A gallium dopant on a nickel site (GaNi) in trirutile-type NiTa2O6 (1 in every 4 substituted) was studied in EV93, where its net spin moment of the cell equals 5.004 μB and its largest spin moment on one atom equals 1.449 μB.

A tantalum dopant on a lutetium site (Ta_{Lu}) in zircon-type LuVO4 (1 in every 6 substituted) was studied in r2SCAN+rVV10, where its net spin moment of the cell equals 2 μB and its largest spin moment on one atom equals 0.646 μB.

Within N12, a tellurium dopant on an iodine site (TeI) in a sheet of RhClI2 (1 in every 16 substituted) is found to have a net spin moment of the cell of 1 μB and a largest spin moment on one atom of 0.325 μB.

A neutral Cs vacancy (next to 3 Br and 3 Cl) in Cs3ClBr2 in P-3m1 (24-atom cell) was studied in DFT (PBEsol), where its net spin moment of the cell equals 0.993 μB and its largest spin moment on one atom equals 0.162 μB.

A neutral Sb vacancy (next to 2 Al and 2 In) in In3AlSb4 in Amm2 (32-atom cell) was studied in DD-RSH-CAM (remark: doubtful: a hybrid seldom loses a moment, so this one has probably kept a false state from its start), where its net spin moment of the cell equals 0.000 μB and its largest spin moment on one atom equals 0.000 μB.

Mn substituting for Te (3-fold site) in GeAs2Te4 in R-3m (1 in 16) was studied in DFT-LDA (remark: doubtful: the moment doesn't fit the electron count, so bands are partly filled on this k-mesh), where its net spin moment of the cell equals 3.323 μB and its largest spin moment on one atom equals 3.583 μB.

Within r2SCAN meta-GGA, a magnesium dopant on a silicon site (MgSi) (site 3 of 3) in 6H-SiC in #186 (1 in every 24 substituted) is found to have a net spin moment of the cell of 2 μB and a largest spin moment on one atom of 0.362 μB.

A tungsten dopant on an aluminum site (WAl) in chalcopyrite CuAlS2 in #122 (1 in every 8 substituted) was studied in r2SCAN meta-GGA, where its net spin moment of the cell equals 1 μB and its largest spin moment on one atom equals 0.572 μB.

An arsenic dopant on a copper site (AsCu) in 3R-LaCuO2 (1 in every 8 substituted) was studied in AM05, where its net spin moment of the cell equals 2 μB.

An iodine dopant on a selenium site (ISe) in monoclinic NaAlSe2 in #15 (1 in every 16 substituted) was studied in DFT (PBEsol) (remark: doubtful: the moment doesn't fit the electron count, so bands are partly filled on this k-mesh), where its net spin moment of the cell equals 0.888 μB and its largest spin moment on one atom equals 0.150 μB.

Within r2SCAN meta-GGA, a niobium dopant on a scandium site (Nb_{Sc}) in scheelite ScVO4 (1 in every 8 substituted) is found to have a net spin moment of the cell of 2 μB and a largest spin moment on one atom of 0.743 μB.

Within TASK, a strontium dopant on a potassium site (SrK) (site 2 of 2) in rhombohedral K2PbHgCl6 in #146 (1 in every 6 substituted) is found to have a net spin moment of the cell of 1 μB and a largest spin moment on one atom of 0.477 μB.

Within PBEsol+SOC, a molybdenum dopant on a strontium site (MoSr) in tetragonal SrCuO2 (1 in every 8 substituted) (remark: doubtful) is found to have a net spin moment of the cell of 1.858 μB.

A vanadium dopant on a manganese site (next to 4 Co and 4 Mn) in cubic Mn2CoAl in #216 (1 in every 16 substituted) was studied in vdW-DF2 (remark: doubtful), where its net spin moment of the cell equals 14 μB and its largest spin moment on one atom equals 2.743 μB.

Within PBE0, the neutral gold vacancy (VAu) in orthorhombic Cs2Au2SnS4 in #70 (simulation box of 36 atoms) is found to have a net spin moment of the cell of 1 μB and a largest spin moment on one atom of 0.326 μB.

A nitrogen dopant on an oxygen site (N_{O}) (site 3 of 3) in monoclinic V2O5 in #14 (x_N = 10%) was studied in DFT-LDA, where its net spin moment of the cell equals 1 μB and its largest spin moment on one atom equals 0.467 μB.